Computed values

Q: What does r2SCAN+U give for LiMn2(PO4)3 (P-1)?
A: The volume of the conventional unit cell is 409.3 Å³, the number of atoms in the cell is 36 and the volume per atom is 11.37 Å³.

Q: What does DFT (LDA) give for Ga2NP (Cm)?
A: The unit cell volume is 363.1 Å³ and the number of formula units Z is 6.